Simulation summary

Li2NiSi (P4/nmm) by DFT (r2SCAN) → magnetic moment 0.00 μB/formula unit
δ-TiH2 (Fm-3m) by MS2 → magnetic moment 0.10 μB/formula unit